First-principles data

Mg4SnSi (R-3m) by r2SCAN → vibrational entropy (50 K) 13.2 J/(mol K), vibrational entropy (100 K) 50.4 J/(mol K), vibrational entropy (200 K) 124.2 J/(mol K), vibrational entropy (298 K) 177.0 J/(mol K), vibrational entropy (600 K) 277.2 J/(mol K), vibrational entropy (1000 K) 352.8 J/(mol K)
Rb<sub>3</sub>I<sub>2</sub>Cl (P-3m1) by r2SCAN+rVV10 → vibrational entropy (50 K) 81.0 J/(mol K), vibrational entropy (100 K) 166.2 J/(mol K), vibrational entropy (200 K) 264.0 J/(mol K), vibrational entropy (298 K) 322.8 J/(mol K), vibrational entropy (600 K) 427.2 J/(mol K), vibrational entropy (1000 K) 503.4 J/(mol K)
UWB<sub>4</sub> (Cmmm) by r2SCAN → vibrational entropy (50 K) 5.4 J/(mol K), vibrational entropy (100 K) 24.0 J/(mol K), vibrational entropy (200 K) 61.2 J/(mol K), vibrational entropy (298 K) 96.0 J/(mol K), vibrational entropy (600 K) 179.4 J/(mol K), vibrational entropy (1000 K) 250.2 J/(mol K)
Ca<sub>2</sub>Pt<sub>3</sub>Al<sub>9</sub> (Cmcm) by r2SCAN → vibrational entropy (50 K) 24 J/(mol K), vibrational entropy (100 K) 97 J/(mol K), vibrational entropy (200 K) 251 J/(mol K), vibrational entropy (298 K) 367 J/(mol K), vibrational entropy (600 K) 596 J/(mol K), vibrational entropy (1000 K) 771 J/(mol K)
Ba<sub>2</sub>V(BO<sub>3</sub>)<sub>2</sub> (C2/m) by r2SCAN+U → vibrational entropy (50 K) 20 J/(mol K), vibrational entropy (100 K) 65 J/(mol K), vibrational entropy (200 K) 152 J/(mol K), vibrational entropy (298 K) 221 J/(mol K), vibrational entropy (600 K) 373 J/(mol K), vibrational entropy (1000 K) 502 J/(mol K)
D019 Ni<sub>3</sub>In by r2SCAN → vibrational entropy (50 K) 9.6 J/(mol K), vibrational entropy (100 K) 38.4 J/(mol K), vibrational entropy (200 K) 90.8 J/(mol K), vibrational entropy (298 K) 127.2 J/(mol K), vibrational entropy (600 K) 194.4 J/(mol K), vibrational entropy (1000 K) 244.8 J/(mol K)
Ba<sub>4</sub>GeI<sub>4</sub> (C2/m) by r2SCAN+rVV10 → vibrational entropy (50 K) 116.1 J/(mol K), vibrational entropy (100 K) 242.1 J/(mol K), vibrational entropy (200 K) 388.8 J/(mol K), vibrational entropy (298 K) 476.1 J/(mol K), vibrational entropy (600 K) 632.7 J/(mol K), vibrational entropy (1000 K) 747.0 J/(mol K)
KCr<sub>5</sub>S<sub>8</sub> (C2/m) by r2SCAN → vibrational entropy (50 K) 25 J/(mol K), vibrational entropy (100 K) 92 J/(mol K), vibrational entropy (200 K) 241 J/(mol K), vibrational entropy (298 K) 357 J/(mol K), vibrational entropy (600 K) 585 J/(mol K), vibrational entropy (1000 K) 760 J/(mol K)